DFT results

Q: What does revTPSS give for HfTiFe₃Sb₂ in R3m, #160?
A: The volume of the unit cell (hexagonal axes, Z = 3) is 318.2 Å³.

Q: What does r2SCAN give for K₂MgPdF₆ in Pmma, #51?
A: The volume of the unit cell is 282.2 Å³ and the number of formula units Z is 2.

Task: estimate the PET-OMat-S (machine-learned potential) result for SrCaTe₆ in P4̄, #81.
Answer: volume of the unit cell 257.3 Å³ and number of formula units Z 1

Q: What does PBEsol give for In₂PbMnCl₆ in R3̄, #148?
A: The volume of the unit cell (hexagonal axes, 30 atoms) is 837.7 Å³.